DFT results

When orthorhombic Ca4Pt in #64 is calculated with r2SCAN+rVV10, the electrons per atom (filled shells, Pt 5d) is 9.6 and the band centre from the Fermi level (filled shells, Pt 5d) is -3.30 eV. We ran r²SCAN on rhombohedral Mg4Pd2Ag in #166 and found that its electrons per atom (filled shells, Pd 4d) is 9.7, its band centre from the Fermi level (filled shells, Pd 4d) is -3.14 eV, its electrons per atom (filled shells, Ag 4d) is 9.9 and its band centre from the Fermi level (filled shells, Ag 4d) is -5.44 eV. We ran r2SCAN+rVV10 on tetragonal ordered Hg0.8Cd0.2Se in #119 and found that its electrons per atom (filled shells, Hg 5d) is 10, its band centre from the Fermi level (filled shells, Hg 5d) is -6.59 eV, its electrons per atom (filled shells, Cd 4d) is 10, its band centre from the Fermi level (filled shells, Cd 4d) is -8.25 eV, its electrons per atom (filled shells, Se 4p) is 5.0 and its band centre from the Fermi level (filled shells, Se 4p) is -2.48 eV. We ran r²SCAN on SrNi2Ga2 in I4/mmm and found that its electrons per atom (filled shells, Ni 3d) is 8.9, its band centre from the Fermi level (filled shells, Ni 3d) is -1.84 eV, its electrons per atom (filled shells, Ga 4s) is 1.4, its band centre from the Fermi level (filled shells, Ga 4s) is -6.48 eV, its electrons per atom (filled shells, Ga 4p) is 2.6 and its band centre from the Fermi level (filled shells, Ga 4p) is -2.43 eV. When NaLiHSiB3O8 in P21/c is calculated with r²SCAN, the electrons per atom (filled shells, H 1s) is 0.4, the band centre from the valence band top (filled shells, H 1s) is -6.88 eV, the electrons per atom (filled shells, Si 3p) is 0.9, the band centre from the valence band top (filled shells, Si 3p) is -4.59 eV, the electrons per atom (filled shells, B 2p) is 1.1 and the band centre from the valence band top (filled shells, B 2p) is -5.15 eV. We ran r²SCAN on MnPd12Au3 in P4/mmm and found that its electrons per atom (filled shells, Mn 3d) is 5.4, its band centre from the Fermi level (filled shells, Mn 3d) is -2.83 eV, its electrons per atom (filled shells, Pd 4d) is 9.3, its band centre from the Fermi level (filled shells, Pd 4d) is -2.39 eV, its electrons per atom (filled shells, Au 5d) is 9.7 and its band centre from the Fermi level (filled shells, Au 5d) is -4.01 eV. We ran r²SCAN on orthorhombic La5Co2Zn2 in #64 and found that its electrons per atom (filled shells, La 5d) is 2.5, its band centre from the Fermi level (filled shells, La 5d) is -1.52 eV, its electrons per atom (filled shells, La 4f) is 0.2, its band centre from the Fermi level (filled shells, La 4f) is -1.13 eV, its electrons per atom (filled shells, Co 3d) is 7.9 and its band centre from the Fermi level (filled shells, Co 3d) is -1.42 eV. When Y8Sn5P in I-4 is calculated with r²SCAN, the electrons per atom (filled shells, Y 4d) is 2.0, the band centre from the Fermi level (filled shells, Y 4d) is -2.25 eV, the electrons per atom (filled shells, Sn 5s) is 1.3, the band centre from the Fermi level (filled shells, Sn 5s) is -7.55 eV, the electrons per atom (filled shells, Sn 5p) is 3.2 and the band centre from the Fermi level (filled shells, Sn 5p) is -2.11 eV. When hexagonal LaYRh4Sn2 in #187 is calculated with r²SCAN, the electrons per atom (filled shells, Rh 4d) is 8.5, the band centre from the Fermi level (filled shells, Rh 4d) is -2.18 eV, the electrons per atom (filled shells, Sn 5s) is 1.3, the band centre from the Fermi level (filled shells, Sn 5s) is -8.13 eV, the electrons per atom (filled shells, Sn 5p) is 2.6 and the band centre from the Fermi level (filled shells, Sn 5p) is -3.35 eV. When tetragonal MgGaCrO4 in #91 is calculated with r2SCAN+U, the electrons per atom (filled shells, Ga 4s) is 0.5, the band centre from the valence band top (filled shells, Ga 4s) is -6.37 eV, the electrons per atom (filled shells, Ga 4p) is 0.8, the band centre from the valence band top (filled shells, Ga 4p) is -4.36 eV, the electrons per atom (filled shells, Cr 3d) is 4.1 and the band centre from the valence band top (filled shells, Cr 3d) is -1.99 eV. We ran r²SCAN on orthorhombic ordered Nb3In0.25Al0.75 in #47 and found that its electrons per atom (filled shells, Al 3p) is 2.2 and its band centre from the Fermi level (filled shells, Al 3p) is -2.50 eV. We ran r²SCAN on Zn4GaSn in F-43m and found that its electrons per atom (filled shells, Sn 5s) is 1.8, its band centre from the Fermi level (filled shells, Sn 5s) is -6.93 eV, its electrons per atom (filled shells, Sn 5p) is 3.1 and its band centre from the Fermi level (filled shells, Sn 5p) is -3.97 eV. When cubic YMgZnGa in #216 is calculated with r²SCAN, the electrons per atom (filled shells, Y 4d) is 2.7, the band centre from the Fermi level (filled shells, Y 4d) is -2.66 eV, the electrons per atom (filled shells, Zn 3d) is 10, the band centre from the Fermi level (filled shells, Zn 3d) is -7.83 eV, the electrons per atom (filled shells, Ga 4s) is 1.4 and the band centre from the Fermi level (filled shells, Ga 4s) is -6.81 eV. We ran r²SCAN on orthorhombic NiPt6Cu2 in #69 and found that its electrons per atom (filled shells, Ni 3d) is 8.6, its band centre from the Fermi level (filled shells, Ni 3d) is -2.28 eV, its electrons per atom (filled shells, Pt 5d) is 9.0, its band centre from the Fermi level (filled shells, Pt 5d) is -3.27 eV, its electrons per atom (filled shells, Cu 3d) is 9.7 and its band centre from the Fermi level (filled shells, Cu 3d) is -2.46 eV. We ran r2SCAN+U on trigonal RbMnNpO6 in #149 and found that its electrons per atom (filled shells, Np 5f) is 3.5, its band centre from the valence band top (filled shells, Np 5f) is -2.19 eV, its electrons per atom (filled shells, O 2p) is 4.6 and its band centre from the valence band top (filled shells, O 2p) is -2.54 eV. We ran r²SCAN on orthorhombic Ca5LaIn6 in #65 and found that its electrons per atom (filled shells, La 5d) is 2.4, its band centre from the Fermi level (filled shells, La 5d) is -1.95 eV, its electrons per atom (filled shells, La 4f) is 0.1, its band centre from the Fermi level (filled shells, La 4f) is -0.97 eV, its electrons per atom (filled shells, In 5s) is 1.5 and its band centre from the Fermi level (filled shells, In 5s) is -5.34 eV.